First-principles data

## orthorhombic AlCa2Pd2Zn (Ibam)
r²SCAN results
formation energy relative to the convex hull: 55 meV/atom
energy of cohesion: 3.55 eV/atom
density of states at the Fermi level: 0.51 per eV per atom
band value of the electronic specific heat coefficient: 7.14 mJ/(mol K²)
density: 5.04 g/cm3

## orthorhombic CCrN2V2 (Fmmm), +0.5% biaxial strain in the (001) plane
PBEsol+DMFT results
γel: 20.928 mJ/(mol K²)